DFT results

- YGaSn2 (I4/mmm): r²SCAN ε′(633 nm) -8.6, Im(ε) at 633 nm 37
- La4As2O4S5 (P1): r²SCAN+rVV10 D_calc 5.09 g cm⁻³, E_hull (compound itself excluded from the hull) 31 meV/atom, energy of cohesion 5.70 eV atom⁻¹
- ordered Sr3.5Ca0.5IrO6 (R32): r²SCAN B_0 110 GPa
- ordered Rb1.5K0.5MgSn (Pm): r²SCAN formation energy per atom -0.23 eV atom⁻¹
- Pb2PoO6 (P-31m): r²SCAN magnetic moment 0.00 μB per atom
- Ni5SiAs (P4/mmm): r²SCAN (remark: metallic, and in good metals electrons carry most of the heat) Pugh's ductility index (B/G) 2.76, compressional wave velocity 6.06 km/s, S-wave velocity V_S 3.00 km/s, Debye sound velocity v_D 3.36 km/s, Debye temperature T_D 443 K, κ_L,min 1.3 W m-1 K-1
- Hf3GaN(110) surface (Cmcm), 9.5 Å film: PET-OMAD-S (machine-learned potential) specific surface energy 2.11 J/m2
- Zn2Ga2O5 (R3m): r²SCAN shifted to the HSE06 gap ordinary refractive index at 589 nm 1.96, refractive index n_c at 589 nm 1.95
- Cu5AuGe2 (I4/mmm): r²SCAN DOS(E_F) 0.31 per eV per atom
- 1T-TiSe2 (P-3m1): GGA-PBE B_0 15 GPa
- VPd2Au6 (C2/m): r²SCAN formation energy per atom -0.13 eV atom⁻¹
- In5As3S3 (Pmm2), at 300 K: r²SCAN+rVV10 phonon frequency below which 50% of the heat is carried for a grain size of 100 nm 43 cm⁻¹, phonon frequency below which 90% of the heat is carried for a grain size of 100 nm 106 cm⁻¹
- Ag2Li2MoO4 (C2/m): HSE computed band gap 0.00 eV
- Ga11S16(001) surface (P-4m2): r²SCAN specific surface energy 0.24 J/m2
- Mg2In2Se5 (P-3m1), H_i: r²SCAN+rVV10 with HSE06 band edges (+1/-1) defect level above the top of the valence band 1.26 eV, (+1/-1) defect level below the bottom of the conduction band 0.19 eV
- Sc2Pd3Si2 (Pbam): r²SCAN volume per atom 16.1 Å³ per atom
- Nd3NbO7 (Pnma), at 300 K: r²SCAN median mean free path of heat-carrying phonons 13 nm, thermal-conductivity-weighted median phonon group velocity 2.5 km/s, median relaxation time τ of the heat carriers 5.6 ps
- P42/mnm GeO2(100) on Pm-3m BaZrO3(100): r²SCAN+rVV10 work of separation W_sep 1.10 J/m2, shortest interatomic distance across the interface 1.92 angstrom, dipole potential step across the interface 2.94 eV
- yttrium scandate (100) [Pnma] with a lanthanum monotelluride (100) [Fm-3m] overlayer: r²SCAN+rVV10 (remark: this method failed a lab check: work of separation) work of separation W_sep 0.944 J/m2
- CaMn3Sn4O12 (Im-3): r²SCAN+U (remark: has imaginary modes; without LO-TO splitting) maximum zone-center phonon frequency (no LO-TO splitting) 711 cm⁻¹
- Sc3CuZn2 (Cmmm): r²SCAN principal EFG component V_zz at the Cu site -0.69 ×10²¹ V/m², asymmetry parameter of the electric field gradient at Cu 0.12, unsigned quadrupole coupling constant (QCC) of Cu 3.69 MHz, frequency of the uppermost Cu NQR line 1.85 MHz, principal EFG component V_zz at the Zn site -0.09 ×10²¹ V/m², asymmetry parameter of the electric field gradient at Zn 0.64
- α-tin monoxide (P4/nmm), O_i, in the growth that favours it most: r²SCAN+rVV10 with HSE06 band edges (remark: further charges may be stable) formation energy with the Fermi level at midgap 1.17 eV
- TeAt2 (P1): r²SCAN+rVV10 ΔE_hull 69 meV/atom, D_calc 5.58 g cm⁻³, formation energy with SOC 0.056 eV atom⁻¹
- ZnMnGa4S8 (P-4): r²SCAN u_rms of S along c at 298 K 0.100 angstrom, rms thermal displacement of S atoms normal to the c axis at 298 K 0.098 angstrom
- CdHgP4 (F222): HSE (remark: doubtful: it includes the strain energy of another functional's geometry) formation energy per atom -0.07 eV atom⁻¹
- Zr3PdPt2InAl2 (Amm2): r²SCAN DOS(E_F) (with SOC) 0.26 per eV per atom
- distrontium cuprate (Immm), -1% biaxial strain in the (010) plane: r²SCAN+D4 near-Fermi-level density of states (DOS, window half-width ≈ 0.2 eV) 0.112 states/eV per atom
- Zr6FeCu (I4/mmm): r²SCAN mean Bader basin volume V_Bader of Zr 19.8 Å³, mean Bader basin volume V_Bader of Fe 20.2 Å³, mean Bader basin volume V_Bader of Cu 19.0 Å³
- CaPdAlSi2 (I-4m2): r²SCAN B_0 102 GPa
- Zr3O (P6322): r²SCAN % change in a per 1% change in cell volume 0.34, percent change in lattice parameter c per 1% change in volume 0.33
- Fm-3m Ca(100) on Pa-3 PtP2(100): r²SCAN+rVV10 with HSE06 band edges (remark: this method failed a lab check: a barrier's change between two metals on one substrate) E_c − E_F at the interface 1.19 eV, E_F − E_v at the interface 0.572 eV
- ThFe4As12 (Im-3): r²SCAN formation energy per atom -0.34 eV atom⁻¹